DFT results

Mg₂HgCdTe₄ [P3m1, No. 156] was studied in SevenNet-0 (machine-learned potential), where its cell volume V (8 atoms) equals 284.2 Å³.
Within PBEsol, lonsdaleite (C) [P6₃/mmc, No. 194] is found to have a cell volume V (4 atoms) of 22.59 Å³ and a volume per atom of 5.647 Å³.
Within r2SCAN, Zr5BC4 [I4/m] is found to have a cell volume V of 267.2 Å³ and a number of formula units Z of 2.
Pd₃Pt₂Zn [Cmmm, No. 65] was studied in r2SCAN, where its cell volume V equals 176.9 Å³ and its number of formula units Z equals 2.
Within PBE, SrZrO₃ [Pnma, No. 62] is found to have a cell volume V (20 atoms) of 283.4 Å³.
LaCrGe3 [P63/mmc] was studied in PET-OMat-S (machine-learned potential), where its cell volume V equals 192.8 Å³ and its number of formula units Z equals 2.
Within r2SCAN+rVV10, Sr₂CuBi [Fm3̄m, No. 225] is found to have a cell volume V (16 atoms) of 490.6 Å³.
Within MACE-MPA-0 (machine-learned potential), RhPd₄Zn₅ [P4/mmm, No. 123] is found to have a cell volume V of 143.0 Å³ and a number of formula units Z of 1.
Nb₆OsPd [I4/mmm, No. 139] was studied in r2SCAN, where its cell volume V equals 271.2 Å³, its number of atoms in the cell equals 16 and its volume per atom equals 16.95 Å³.
Within PBEsol, Ge₂SiN₄ [I4̄2d, No. 122] is found to have a cell volume V (Z = 4) of 299.6 Å³.
BaTbMgFeO₅ [P4mm, No. 99] was studied in HSE06, where its cell volume V (9 atoms) equals 115.6 Å³.
Rb₂WMoN₄ [I4̄, No. 82] was studied in r2SCAN, where its cell volume V equals 310.6 Å³, its number of formula units Z equals 2 and its volume per atom equals 19.41 Å³.